Simulation summary

When Nb2Cu3S8 (space group P-3m1, no. 164) is calculated with r²SCAN+D3(BJ), the formation energy is -0.57 eV/atom.
When Sc3CoGa5 (space group P-62m) is calculated with r2SCAN, the formation energy is -0.65 eV/atom.